MnP3O9 [P-1] by r2SCAN+U -> mean Bader basin volume (Mn) 8.0 Å³, mean Bader basin volume (P) 2.9 Å³, mean Bader basin volume (O) 15.8 Å³
RhMgSc3 [C2/m] by DFT-r2SCAN -> mean Bader basin volume (Sc) 15.8 Å³, mean Bader basin volume (Mg) 22.5 Å³, mean Bader basin volume (Rh) 34.1 Å³
Ta2ZnO6 [Imm2] by DFT-r2SCAN -> mean Bader basin volume (Zn) 9.4 Å³, mean Bader basin volume (Ta) 9.1 Å³, mean Bader basin volume (O) 13.4 Å³
GaPt2Y2 [Immm] by DFT-r2SCAN -> mean Bader basin volume (Y) 15.5 Å³, mean Bader basin volume (Pt) 26.4 Å³, mean Bader basin volume (Ga) 19.4 Å³